Computed values

Fe2Ni9Ga [P4/mmm, No. 123] was studied in r²SCAN, where its log moment slope with log volume equals 0.60 and its hydrostatic bulk modulus equals 206 GPa. MgAu2Bi [P4/mmm, No. 123] was studied in r²SCAN, where its bulk modulus equals 84 GPa. Within HSE, a randomly substituted solid solution of SrZr0.875Hf0.125O3 [I4/mcm, No. 140] (remark: The cell didn't keep the structure that is given, since the atoms of one kind of site moved 0.37 Å together, so its values are those of a distorted form) is found to have a theoretical band gap with spin-orbit coupling of 5.23 eV and a theoretical least direct gap of 5.54 eV. Within G0W0 from r2SCAN (with r2SCAN's spin-orbit coupling added), SbAsSe3 [Pnma, No. 62] is found to have a theoretical least direct gap by G0W0 with spin-orbit coupling of 0.98 eV and a theoretical excess of the least direct gap over the band gap by G0W0 with spin-orbit coupling of 0.01 eV. Fe4Ga (110) [I4/m, No. 87] (a half layer of Ga termination above Fe) was studied in r²SCAN, where its moment within spheres of topmost atoms (Fe) equals 3.03 μB. Within r2SCAN+rVV10, ordered Cd0.5Zn0.5Te [R3m, No. 160] is found to have a hole mass (in the ab plane) of 0.38 m_e and a hole mass (along c) of 1.3 m_e. BaLa2O4 [Cmcm, No. 63] was studied in r²SCAN, where its electrons per atom (filled shells, Ba 5p) equals 5.9, its band centre from the valence band top (filled shells, Ba 5p) equals -10.71 eV, its electrons per atom (filled shells, La 5d) equals 1.2, its band centre from the valence band top (filled shells, La 5d) equals -1.65 eV, its electrons per atom (filled shells, La 4f) equals 0.2 and its band centre from the valence band top (filled shells, La 4f) equals -0.81 eV. Ba on Sc's site in BaSc2Te4 [Pnma] (site 4c at 0.06 0.25 0.39) was studied in r2SCAN+rVV10 with HSE06 band edges, where its transition level above valence band (0/-1) equals 0.02 eV and its transition level below conduction band (0/-1) equals 1.02 eV. Within rVV10, HgGaBr4 [P-1] (at 3 GPa) is found to have a lowest optical phonon at the zone centre (negative if imaginary) of 24.39 cm⁻¹. Within r²SCAN, L12 Mn3Rh [Pm-3m] is found to have a nearest neighbours (Mn–Mn) of 2.71 Å and a nearest neighbours (Mn–Rh) of 2.71 Å. Within HSE, hole transport in rock-salt TbAs is found to have a Seebeck coefficient at 900 K (doping 1e+18 per cm³) of -13 μV/K, a Seebeck coefficient at 900 K (doping 1e+19 per cm³) of -12 μV/K, a Seebeck coefficient at 900 K (doping 1e+20 per cm³) of -8 μV/K and a Seebeck coefficient at 900 K (doping 1e+21 per cm³) of 32 μV/K. YCrI6 [C2, No. 5] was studied in HSE, where its sizes of the largest moments within atomic spheres (Cr) equals 3.20 μB. Cs3Y2I9 [P63/mmc, No. 194] was studied in r2SCAN+rVV10 shifted to the HSE06 gap, where its onset of direct absorption at 1 per μm equals 3.72 eV, its theoretical onset above band gap equals 0.28 eV, its onset of direct absorption at 10 per μm equals 4.12 eV, its direct absorption at 589 nm equals 0.00 per μm and its efficiency of an ideal solar cell 0.5 μm thick by direct absorption equals 0.5 %. Within HSE, CsPb2NpO6 [R3] is found to have a theoretical least direct gap of 2.38 eV, a theoretical band gap with spin-orbit coupling of 1.98 eV and a theoretical least direct gap with spin-orbit coupling of 2.03 eV. Within r2SCAN+U, NiPdF6 [R-3, No. 148] (at 300 K) is found to have a frequency below which heat is carried (50%) of 71 cm-1 and a frequency below which heat is carried (90%) of 142 cm-1. Ta2AlCo5 [C222, No. 21] was studied in PET-OMat-S (machine-learned potential), where its volume equals 12.6 Å³ per atom. The neutral sulfur vacancy in CuInTeS [Cc, No. 9] (S-rich) was studied in r2SCAN+rVV10, where its unrelaxed formation energy equals 3.54 eV and its change of net moment equals 0.0 μB. Within r²SCAN, Er2O2(CN2) [P-3m1, No. 164] (at 300 K) is found to have a frequency below which heat is carried in 100 nm grains (50%) of 91 cm-1 and a frequency below which heat is carried in 100 nm grains (90%) of 186 cm-1. Substitutional vanadium on the chromium site (site 2 of 2) in ScAgCr2O8 [I-4m2, No. 119] (1 in 6) was studied in PBEsol+U, where its net spin moment of the cell equals 0.997 μB and its largest spin moment on one atom equals 0.243 μB. Within r²SCAN, YHfCu2Ga2 [P-6m2, No. 187] is found to have a width of hyperbolic range of 0.00 eV and a mean interband ε2 from 800 to 2500 nm of 32. BiScS3 [P21/m, No. 11] was studied in HSE06 + SOC, where its undoped conductivity over relaxation time (900 K) equals 0.0015 ×10¹⁸ per Ω m s. Substitutional chlorine on the oxygen site in melt-quenched amorphous Si36.36O45.45N18.18 (mean over sites) was studied in HSE (remark: this method failed its lab check in oxides; a learned potential made the glass; HSE06 spreads holes too much in silica; the carrier often lies away from the defect), where its transition level above valence band (+1/0) equals 3.04 eV, its transition level below conduction band (+1/0) equals 2.42 eV, its transition level above valence band (0/-1) equals 2.54 eV, its transition level below conduction band (0/-1) equals 2.92 eV, its transition level above valence band (+1/-1) equals 2.79 eV and its transition level below conduction band (+1/-1) equals 2.67 eV. SrCaPd [P21/c, No. 14] was studied in r²SCAN, where its shear modulus equals 13.4 GPa, its Young's modulus equals 34.5 GPa, its Poisson ratio equals 0.29, its density equals 4.08 g/cm³, its hydrostatic bulk modulus equals 25.2 GPa and its universal anisotropy index equals 0.86. Within r²SCAN, TaWB3 [Cmcm, No. 63] is found to have a states at the Fermi level of 0.27 per eV per atom. Within r2SCAN with HSE06 band edges, a WSi2 contact to GaN(0001) (remark: this method failed its lab check) is found to have an electron barrier of 1.50 eV and a hole barrier of 1.65 eV. Within r2SCAN with HSE06 band edges, interstitial H in BaNdGaO4 [P212121] (in the growth that favours it most) is found to have a formation energy with Fermi level in mid gap of 1.04 eV. Within r²SCAN, Y5Ru4Si14 [P21/c] is found to have a plasma frequency of 1.69 eV, a rms Fermi velocity of 2.40 ×10⁵ m/s, a resistivity times mean free path of 47.1 ×10⁻¹⁶ Ω m², a lowest plasma frequency of 1.36 eV, a highest plasma frequency of 2.17 eV and a resistivity times mean free path along best axis of 34.7 ×10⁻¹⁶ Ω m². LaGa2 [I41/amd, No. 141] was studied in r²SCAN, where its permittivity at 633 nm (ε1) equals 6.5 and its permittivity at 633 nm (ε2) equals 18. Within r²SCAN, Sc8IrAg2 [C2/m, No. 12] is found to have a net spin moment (with spin-orbit coupling) of 0.85 μB per formula unit. Within HSE, hexagonal MnCoGe [P63/mmc, No. 194] (remark: without LO-TO splitting) is found to have a highest zone-center phonon of 267 cm⁻¹. Within r2SCAN+rVV10, Sr2ZnBr6 [P21/c] is found to have a distance to the next valence band of 0.00 eV. Fm-3m SrS(100) on Immm CsS(011) was studied in r2SCAN+rVV10 with HSE06 band edges, where its valence offset (film less substrate) equals -1.07 eV and its conduction offset (film less substrate) equals -0.360 eV.